monoclinic Co(H2SeO3)2Cl2·2H2O [P21/c, no. 14] by r2SCAN+U+rVV10 -> average partial charge on cobalt by Bader partitioning 1.42 e, average partial charge on hydrogen by Bader partitioning 0.64 e, average partial charge on selenium by Bader partitioning 2.09 e, average partial charge on chlorine by Bader partitioning -0.70 e, average partial charge on oxygen by Bader partitioning -1.17 e
CdO [Fm-3m] by LDA -> density of states within about 0.2 eV of the Fermi energy 0.245 states/eV per atom, average electron speed at the Fermi level 2.346 10⁵ m/s
CaZn2O3 [P3m1], Ga substituting for Zn (site 2 of 2), 1 in 8 by PBEsol -> substitution energy -0.36 eV
monoclinic lanthanum copper silicide LaCu3Si2 [C2/m, no. 12] by r2SCAN -> elastic constant C11 175 GPa, elastic constant C12 63.9 GPa, elastic constant C13 102 GPa, elastic constant C22 189 GPa, elastic constant C23 78.4 GPa, elastic constant C33 166 GPa
pyrochlore Y2Ti2O7 [Fd-3m], electrons by r2SCAN with spin–orbit coupling -> Seebeck coefficient at 600 K and a carrier concentration of 1e+18 cm⁻³ -731 μV/K, Seebeck coefficient at 600 K and a carrier concentration of 1e+19 cm⁻³ -534 μV/K, Seebeck coefficient at 600 K and a carrier concentration of 1e+20 cm⁻³ -342 μV/K, Seebeck coefficient at 600 K and a carrier concentration of 1e+21 cm⁻³ -185 μV/K
IrO2 on InP(001) by r2SCAN -> interfacial energy γ -2.10 J/m²
orthorhombic Sc4As3Se [Cmmm, no. 65] by r2SCAN with the coupling to phonons -> linear specific heat coefficient γ_el (r2SCAN, incl. any SOC correction) 5.37 mJ/(mol K²)
monoclinic YMn8Fe4 intermetallic [Cm, no. 8] by r2SCAN -> ΔH_f 0.03 eV per atom
cubic carbon [Fd-3m, no. 227], As_C–O_C pair by r2SCAN (remark: As_C–O_C(-1) is lower with its parts further apart) -> complex binding energy (positive = bound) for As_C^{×} + O_C′ → (As_C–O_C)′ 5.02 eV
rhombohedral silver sulfide iodide [R3, no. 146] by r2SCAN shifted to the HSE06 gap -> static refractive index n(0) 2.63, optical permittivity ε_opt 6.91, 589 nm refractive index 2.99, birefringence Δn at long wavelengths 0.024, birefringence value (Δn) at λ = 589 nm 0.051, energy at which direct absorption first reaches 1 per micrometre 2.00 eV
hexagonal tungsten molybdenum selenide W3MoSe8 [P-6m2, no. 187] by HSE06 -> theoretical lowest direct bandgap 1.62 eV
rhombohedral lead tin chloride PbSnCl6 [R-3, no. 148] by r2SCAN+rVV10 -> abs(C_Q) for Cl 35.3 MHz, Cl NQR frequency ν_NQR (highest line) 18.0 MHz
rhombohedral Y2CSe [R-3m, no. 166] by r2SCAN -> average on-site harmonic force constant for yttrium 147 N/m, average on-site harmonic force constant for carbon 106 N/m, average on-site harmonic force constant for selenium 114 N/m
tetragonal Nb6WZn intermetallic [I4/mmm, no. 139], neutral point defect W_Zn, 32-atom cell, μ_i = μ_i(pure element) by r2SCAN -> defect formation enthalpy ΔH_f -0.64 eV
Sc4GeS3 [Cmmm], (010) surface by r2SCAN -> surface energy σ 0.72 J/m²
triclinic C8H20Cu3N2O14P4 [P-1, no. 2] by r2SCAN+rVV10 -> E above hull 164 meV/atom, cohesive energy per atom 4.48 eV per atom, D_calc 2.41 g cm⁻³